Computed values

[rev-vdW-DF2] double perovskite Sr₂GaTaO₆ (Fm3̄m): unit cell volume (Z = 4) = 499.6 Å³, volume per atom = 12.49 Å³
[GGA-PBEsol] Bi1 Ca2 Cd2 K4 Sb3 (Fmm2): cell volume (48 atoms) = 1632 Å³
[OFR2] CsCl-type RhIn (Pm3̄m): cell volume V (Z = 1) = 32.51 Å³, volume per atom = 16.26 Å³
[PET-OMat-S (machine-learned potential)] intermetallic AuCuSnBi (P3m1): conventional cell volume (4 atoms) = 91.70 Å³
[PET-OMat-S (machine-learned potential)] hafnium zirconium carbide Hf₃Zr₂C₅ (R3̄m): volume of the unit cell (hexagonal axes) = 382.1 Å³, number of formula units Z = 3
[r²SCAN] intermetallic CuAu₂Zn (I4/mmm): unit cell volume = 120.1 Å³, number of atoms in the cell = 8
[WC] cubic YSn₃: cell volume V = 100.4 Å³, number of formula units Z = 1, volume per atom = 25.09 Å³
[LAK] strontium osmium rhodium oxide Sr₂OsRhO₆ (R3̄): unit-cell volume (hexagonal axes) = 383.2 Å³, number of formula units Z = 3, volume per atom = 12.77 Å³
[PET-OMat-S (machine-learned potential)] CoAg2Cu (P-6m2): cell volume V = 58.89 Å³, number of atoms in the cell = 4
[r2SCAN+rVV10] Cs3BiTe4 (P1): unit-cell volume (8 atoms) = 359.6 Å³
[PBEsol+D3(BJ)] H3 Lu3 Se2 Te1 (R32): unit cell volume (hexagonal axes, 27 atoms) = 411.5 Å³
[r²SCAN] B7 Ga1 In2 N10 (P1): unit cell volume (Z = 1) = 158.0 Å³